Computed values

HSE06 gives C on O's site in amorphous La2Si2O7 (mean over sites) (remark: this method missed its lab check; a learned potential made the glass) a vertical CTL (0 → +1) vs. VBM of 1.24 eV, a vertical CTL (0 → +1) depth from the CBM of 4.59 eV, a vertical CTL (-1 → 0) vs. VBM of 1.50 eV, a vertical CTL (-1 → 0) depth from the CBM of 4.33 eV, a vertical CTL (-1 → -2) vs. VBM of 4.93 eV and a vertical CTL (-1 → -2) depth from the CBM of 0.90 eV.

HSE06 predicts that Si on Hf's site in amorphous HfO2 (mean over sites) (remark: this method missed its lab check; a learned potential made the glass; only 1 of 6 sites gave a value) has a vertical CTL (-1 → -2) vs. VBM of 5.42 eV and a vertical CTL (-1 → -2) depth from the CBM of 0.01 eV.

HSE06 gives a substitutional P impurity at the Al site in amorphous Al25Hf12.5O62.5 (mean of the individual site values) (remark: this method missed its lab check; a learned potential made the glass) a vertical CTL (-1 → 0) vs. VBM of 2.18 eV and a vertical CTL (-1 → 0) depth from the CBM of 3.55 eV.

HSE06 gives La on Al's site in amorphous Al2SiO5 (mean over sites) (remark: this method missed its lab check; a learned potential made the glass; HSE06 spreads holes too much in silica) a vertical CTL (+1 → 0) vs. VBM of 2.67 eV and a vertical CTL (+1 → 0) depth from the CBM of 3.07 eV.

HSE06 predicts that interstitial Ag in amorphous O60Sc40 (mean of the individual site values) (remark: this method missed its lab check; a learned potential made the glass; only 3 of 6 sites gave a value) has a vertical CTL (+1 → 0) vs. VBM of 5.18 eV and a vertical CTL (+1 → 0) depth from the CBM of 0.20 eV.

HSE06 gives a substitutional Se impurity at the In site in amorphous In40O60 (mean of the individual site values) (remark: this method missed its lab check; a learned potential made the glass; only 2 of 6 sites gave a value) a vertical CTL (+1 → +2) vs. VBM of -0.40 eV and a vertical CTL (+1 → +2) depth from the CBM of 2.55 eV.

HSE06 predicts that a substitutional Zr impurity at the Al site in amorphous Al20La20O60 (mean of the individual site values) (remark: this method missed its lab check; a learned potential made the glass) has a vertical CTL (0 → +1) vs. VBM of 3.07 eV, a vertical CTL (0 → +1) depth from the CBM of 2.20 eV, a vertical CTL (-1 → 0) vs. VBM of 4.03 eV and a vertical CTL (-1 → 0) depth from the CBM of 1.24 eV.

HSE06 gives Ge on Ta's site in amorphous Ta2O5 (mean over sites) (remark: this method missed its lab check; a learned potential made the glass) a vertical CTL (0 → -1) vs. VBM of 3.07 eV, a vertical CTL (0 → -1) depth from the CBM of 1.78 eV, a vertical CTL (-2 → -1) vs. VBM of 2.02 eV, a vertical CTL (-2 → -1) depth from the CBM of 2.86 eV, a vertical CTL (-3 → -2) vs. VBM of 1.36 eV and a vertical CTL (-3 → -2) depth from the CBM of 3.52 eV.

HSE06 predicts that interstitial Cu in amorphous SiO2 (mean over sites) (remark: this method missed its lab check; a learned potential made the glass; HSE06 spreads holes too much in silica) has a vertical CTL (0 → -1) vs. VBM of 7.37 eV, a vertical CTL (0 → -1) depth from the CBM of 0.12 eV, a vertical CTL (-1 → 0) vs. VBM of 3.79 eV and a vertical CTL (-1 → 0) depth from the CBM of 3.70 eV.

HSE06 predicts that an Au_In center in a-O-In-Ga-Zn (14.3 at.% In, 14.3 at.% Ga and 14.3 at.% Zn, balance O) (mean value for the sites sampled) (remark: this method missed its lab check; a learned potential made the glass; often inside a band) has a vertical CTL (-1 → -2) vs. VBM of 3.66 eV and a vertical CTL (-1 → -2) depth from the CBM of -0.95 eV.

HSE06 predicts that interstitial Cl in amorphous TiO2 (mean over sites) (remark: this method missed its lab check; a learned potential made the glass; only 3 of 6 sites gave a value) has a vertical CTL (-1 → 0) vs. VBM of 0.38 eV and a vertical CTL (-1 → 0) depth from the CBM of 3.85 eV.

HSE06 gives C on Al's site in amorphous Al3O3N (mean over sites) (remark: this method missed its lab check in oxides; a learned potential made the glass) a vertical CTL (0 → +1) vs. VBM of 1.07 eV, a vertical CTL (0 → +1) depth from the CBM of 3.62 eV, a vertical CTL (0 → -1) vs. VBM of 4.50 eV and a vertical CTL (0 → -1) depth from the CBM of 0.03 eV.

HSE06 predicts that a substitutional Cl impurity at the O site in amorphous O60Y40 (mean of the individual site values) (remark: this method missed its lab check; a learned potential made the glass; only 1 of 6 sites gave a value) has a vertical CTL (-1 → 0) vs. VBM of 3.81 eV and a vertical CTL (-1 → 0) depth from the CBM of 1.29 eV.

HSE06 predicts that interstitial Br in amorphous Al40O60 (mean of the individual site values) (remark: this method missed its lab check; a learned potential made the glass; only 2 of 6 sites gave a value) has a vertical CTL (-1 → 0) vs. VBM of 0.26 eV and a vertical CTL (-1 → 0) depth from the CBM of 5.09 eV.

HSE06 gives interstitial Cu in amorphous Al18.18O63.64Zr18.18 (mean of the individual site values) (remark: this method missed its lab check; a learned potential made the glass) a vertical CTL (+3 → +2) vs. VBM of 1.66 eV, a vertical CTL (+3 → +2) depth from the CBM of 3.56 eV, a vertical CTL (+2 → +1) vs. VBM of 3.75 eV, a vertical CTL (+2 → +1) depth from the CBM of 1.52 eV, a vertical CTL (+1 → +2) vs. VBM of 0.57 eV and a vertical CTL (+1 → +2) depth from the CBM of 4.70 eV.

HSE06 gives a substitutional Cl impurity at the O site in amorphous Al28.57Mg14.29O57.14 (mean of the individual site values) (remark: this method missed its lab check; a learned potential made the glass; only 1 of 6 sites gave a value) a vertical CTL (0 → -1) vs. VBM of 5.28 eV and a vertical CTL (0 → -1) depth from the CBM of -0.27 eV.